compound	symmetry	functional	remark	result
wolframite-type magnesium tungstate	P2/c	HSE06	-	net magnetic moment per f.u. 0.00 μ_B
tetragonal ZnCo3O4	I-42m	r²SCAN+U	-	total spin moment 0.00 μB/formula unit
KAlTe2	I-42d	r²SCAN+rVV10	-	net magnetic moment 0.00 μB per formula unit
L10 PtMn	-	MS-PBEl	-	total magnetic moment 0.00 μB per formula unit
monoclinic LiAu4In	C2/m	r2SCAN	-	net magnetic moment 0.00 μB/formula unit
orthorhombic K5SbH3I	Pmc21	r²SCAN+rVV10	-	magnetic moment 0.00 μB/formula unit
rhombohedral chromium(III) sulfide	-	r2SCAN	-	magnetic moment 0.00 μB/formula unit
trigonal thallium(I) sulfide	P-3	r²SCAN+rVV10	-	net magnetic moment 0.00 μB per formula unit
hexagonal Mn4Be3	P6/mmm	r2SCAN	-	total magnetic moment 0.00 μB/formula unit
tetragonal TiIrCu2	P4/nmm	r2SCAN	-	net magnetic moment 0.00 μB per formula unit
hexagonal CaZrO2	P63/mmc	r2SCAN	-	net magnetic moment per f.u. 0.00 μ_B
Cu2GeSe2S	Cmc21	HSE06+D3	-	magnetic moment 0.00 μB per formula unit
Ni21Ga2B6	Fm-3m	r2SCAN	the magnetic order is undecided	total magnetic moment per formula unit 1.98 μB
ScMnH8	P-42m	r2SCAN	-	total spin moment per formula unit 0.00 μB
cubic trinickel tetrasulfide	Fd-3m	r²SCAN+rVV10	-	net magnetic moment 0.27 μB/formula unit
cubic Sc3FeO	Pm-3m	r²SCAN+rVV10	another spin order may be lower	magnetic moment per formula unit 1.15 μB